Calculated properties

Q: What does GGA-PBEsol give for PdCo3V12 (Fm-3, No. 202)?
A: The conventional cell volume (Z = 4) is 794.1 Å³.

Q: What does GFN1-xTB (tight binding) give for GeBi2Te4 (R-3m, No. 166)?
A: The conventional cell volume (hexagonal axes) is 590.6 Å³ and the number of formula units Z is 3.

Q: What does GGA-PBEsol give for GaAl2Pt9 (P-3m1, No. 164)?
A: The conventional cell volume (Z = 1) is 175.2 Å³.

Q: What does r2SCAN+D4 give for BaIrO3 (Pm-3m)?
A: The conventional cell volume (Z = 1) is 64.85 Å³.

Q: What does PET-OMat-S (machine-learned potential) give for Co8IrTa2Al (Cm, No. 8)?
A: The conventional cell volume is 293.9 Å³ and the number of atoms in the cell is 24.

Q: What does HSE give for BiLiSr (P-6m2, No. 187)?
A: The conventional cell volume is 90.86 Å³ and the number of atoms in the cell is 3.

Q: What does GGA-PBEsol give for Nb2HfPb3O9 (Cmmm, No. 65)?
A: The conventional cell volume is 402.4 Å³ and the number of atoms in the cell is 30.

Task: estimate the r²SCAN result for MnCe2Li3Se6 (C2/m, No. 12).
Answer: conventional cell volume (Z = 2) 555.8 Å³

Task: estimate the r2SCAN+U result for VPrO4 (I41/a, No. 88).
Answer: conventional cell volume (24 atoms) 315.4 Å³

Task: estimate the SevenNet-0 (machine-learned potential) result for Bi2AlGaO6 (Pcc2).
Answer: conventional cell volume (20 atoms) 283.7 Å³

Task: estimate the r2SCAN+rVV10 result for FeMnMgS3 (P4/nmm, No. 129).
Answer: conventional cell volume (Z = 4) 420.5 Å³

Task: estimate the r2SCAN+U result for Ti2NiO5 (C2/c, No. 15).
Answer: conventional cell volume 335.0 Å³ and number of atoms in the cell 32

Task: estimate the GGA-PBEsol result for RhNiKCl6 (P312, No. 149).
Answer: conventional cell volume (Z = 1) 223.8 Å³ and volume per atom 24.86 Å³

Task: estimate the DFT-LDA result for YLuS3 (Cmcm).
Answer: conventional cell volume 412.1 Å³ and number of atoms in the cell 20

Task: estimate the HSE03 result for La2Ni4Sb2CN (C2/m).
Answer: conventional cell volume (Z = 2) 329.4 Å³ and volume per atom 16.47 Å³

Task: estimate the r²SCAN result for ZnCu2Pd6 (Fmmm, No. 69).
Answer: conventional cell volume 502.2 Å³, number of atoms in the cell 36 and volume per atom 13.95 Å³